Formula, Symmetry, Case, Functional, Remark, Result
Sc2Se3, Fddd, -, r2SCAN, -, constant-volume heat capacity at 50 K 35.0 J/(mol K); constant-volume heat capacity at 100 K 80.0 J/(mol K); constant-volume heat capacity at 200 K 110.0 J/(mol K); constant-volume heat capacity at 298 K 117.5 J/(mol K); constant-volume heat capacity at 600 K 123.0 J/(mol K); constant-volume heat capacity at 1000 K 124.0 J/(mol K)
Sc3NbO, Pm-3m, -, r2SCAN, -, convex hull distance ΔE_hull 127 meV per atom; cohesive energy Ec 5.43 eV atom⁻¹; total density of states (TDOS) at EF 0.88 per eV per atom; bare Sommerfeld coefficient 10.35 mJ/(mol K²); mass density 4.66 g cm⁻³
Zr3RuFe2, P4/mmm, -, PBEsol+DMFT, -, electronic specific heat coefficient Cel/T 9.960 mJ/(mol K²)
Sc2IrSi2, P4/mbm, -, r2SCAN, -, convex hull distance ΔE_hull 12 meV per atom; cohesive energy Ec 5.99 eV atom⁻¹; total density of states (TDOS) at EF 0.57 per eV per atom; bare Sommerfeld coefficient 6.75 mJ/(mol K²); mass density 6.82 g cm⁻³; formation energy with SOC -1.081 eV atom⁻¹
Ti2VAuN, P4/mmm, -, r2SCAN, -, convex hull distance ΔE_hull 0.0 meV per atom; cohesive energy Ec 5.50 eV atom⁻¹; total density of states (TDOS) at EF 0.49 per eV per atom; bare Sommerfeld coefficient 5.80 mJ/(mol K²); mass density 8.76 g cm⁻³; formation energy with SOC -1.075 eV atom⁻¹
Cs6PtSb2, R-3m, -, r2SCAN+rVV10, -, convex hull distance ΔE_hull 69 meV per atom; cohesive energy Ec 2.28 eV atom⁻¹; total density of states (TDOS) at EF 0.10 per eV per atom; bare Sommerfeld coefficient 1.98 mJ/(mol K²); mass density 5.21 g cm⁻³; formation energy with SOC -0.450 eV atom⁻¹
Pm3Pd20Ge6, Fm-3m, -, "a learned potential, quasi-harmonic to first order, at constant pressure, on a structure that the potential relaxed and DFT didn't", -, constant-pressure heat capacity at 300 K from a machine-learning potential 708 J/(mol K)
BaSr11Al4O16F4, P422, -, r2SCAN, -, S_vib at 50 K 68 J/(mol K); S_vib at 100 K 248 J/(mol K); S_vib at 200 K 601 J/(mol K); S_vib at 298 K 875 J/(mol K); S_vib at 600 K 1433 J/(mol K); S_vib at 1000 K 1876 J/(mol K)
Ca3Cd2As2Se2, R-3m, -, "r2SCAN, harmonic, at constant volume", -, "constant-volume heat capacity at 298 K (r2SCAN, harmonic approximation) 216.0 J/(mol K)"
TiAl3-type NbGa3, -, "uniaxially strained by +1.6% along [001], zero transverse strain", PBEsol+DMFT, -, electronic specific heat coefficient Cel/T 1.916 mJ/(mol K²)
amorphous Si58N33O9 at 2.595 g/cm³, -, -, r2SCAN+rVV10, a learned potential made the glass, vibrational entropy at 300 K 1.65 k_B per atom; vibrational zero-point energy 92.1 meV per atom
Cr2Ni3Rh4, C2/m, -, r2SCAN, -, convex hull distance ΔE_hull 57 meV per atom; cohesive energy Ec 4.79 eV atom⁻¹; total density of states (TDOS) at EF 0.89 per eV per atom; bare Sommerfeld coefficient 18.90 mJ/(mol K²); mass density 10.08 g cm⁻³
Fe4Ti3Si, Im-3m, -, PBEsol+DMFT, -, electronic specific heat coefficient Cel/T 3.208 mJ/(mol K²)
Ti2Te3, R-3, -, PBEsol+DMFT, -, electronic specific heat coefficient Cel/T 11.100 mJ/(mol K²)
Ta2VIr, P4_2/mmc, -, r2SCAN, -, convex hull distance ΔE_hull 78 meV per atom; cohesive energy Ec 7.40 eV atom⁻¹; total density of states (TDOS) at EF 0.45 per eV per atom; bare Sommerfeld coefficient 4.24 mJ/(mol K²); mass density 15.75 g cm⁻³; formation energy with SOC -0.491 eV atom⁻¹
Ca3PtIn3Sn2, P-62m, -, r2SCAN, -, convex hull distance ΔE_hull 0.0 meV per atom; cohesive energy Ec 3.59 eV atom⁻¹; total density of states (TDOS) at EF 0.26 per eV per atom; bare Sommerfeld coefficient 5.49 mJ/(mol K²); mass density 6.58 g cm⁻³; formation energy with SOC -0.737 eV atom⁻¹